crystal; space group; method; remark; result
GaBiTe; Cm; r2SCAN+rVV10; -; "E above hull 52 meV atom⁻¹; cohesive energy 2.92 eV atom⁻¹; crystal density 6.44 g/cm^3; heat of formation with spin-orbit effects included -0.209 eV atom⁻¹"
NiHgCl5; C2/c; r2SCAN+U+rVV10; -; "E above hull 144 meV atom⁻¹; crystal density 4.53 g/cm^3; heat of formation with spin-orbit effects included -0.627 eV atom⁻¹"
Cu2HfTe2Se; C2/m; r2SCAN; -; "E above hull 32 meV atom⁻¹; cohesive energy 4.19 eV atom⁻¹; crystal density 7.31 g/cm^3; heat of formation with spin-orbit effects included -0.647 eV atom⁻¹"
SrMn2P2; I4/mmm; r2SCAN; -; "E above hull 0.0 meV atom⁻¹; cohesive energy 4.00 eV atom⁻¹; crystal density 4.36 g/cm^3"
LaZrF7; P21; r2SCAN; -; "E above hull 33 meV atom⁻¹; cohesive energy 5.97 eV atom⁻¹; crystal density 3.84 g/cm^3"
KZn4B3O9; P2/c; r2SCAN; -; "E above hull 14 meV atom⁻¹; cohesive energy 5.12 eV atom⁻¹; crystal density 3.69 g/cm^3"
C12H18BaN8O10; C2; r2SCAN+rVV10; -; "E above hull 292 meV atom⁻¹; cohesive energy 4.66 eV atom⁻¹; crystal density 2.09 g/cm^3"
CaThV2O8; I-4m2; r2SCAN; -; "E above hull 0.0 meV atom⁻¹; cohesive energy 6.58 eV atom⁻¹; crystal density 4.90 g/cm^3; heat of formation with spin-orbit effects included -3.235 eV atom⁻¹"
GdSbI6; C2; r2SCAN+rVV10; -; "E above hull 4 meV atom⁻¹; cohesive energy 2.95 eV atom⁻¹; crystal density 5.08 g/cm^3; heat of formation with spin-orbit effects included -0.960 eV atom⁻¹"
Be2MgTe3; Cc; r2SCAN+rVV10; -; "E above hull 45 meV atom⁻¹; cohesive energy 3.46 eV atom⁻¹; crystal density 4.57 g/cm^3; heat of formation with spin-orbit effects included -0.595 eV atom⁻¹"
Au2SiS3; Pnnm; r2SCAN+rVV10; -; "E above hull 60 meV atom⁻¹; cohesive energy 3.96 eV atom⁻¹; crystal density 6.38 g/cm^3; heat of formation with spin-orbit effects included -0.331 eV atom⁻¹"
OsRbO4F; C2/m; r2SCAN; -; "E above hull 0.0 meV atom⁻¹; cohesive energy 4.57 eV atom⁻¹; crystal density 3.77 g/cm^3; heat of formation with spin-orbit effects included -1.557 eV atom⁻¹"
NaNiSO4F; C2/c; r2SCAN+U; -; "E above hull 0.0 meV atom⁻¹; crystal density 3.60 g/cm^3"
GaSO5H; C2/c; r2SCAN; -; "E above hull 0.0 meV atom⁻¹; cohesive energy 4.38 eV atom⁻¹; crystal density 3.74 g/cm^3"
Ho2TbRb3O6; C2/m; r2SCAN; 4f levels left out; "E above hull 2 meV atom⁻¹; crystal density 6.86 g/cm^3"
La3InTe6; Cmc21; r2SCAN+rVV10; -; "E above hull 40 meV atom⁻¹; cohesive energy 4.52 eV atom⁻¹; crystal density 5.88 g/cm^3; heat of formation with spin-orbit effects included -1.479 eV atom⁻¹"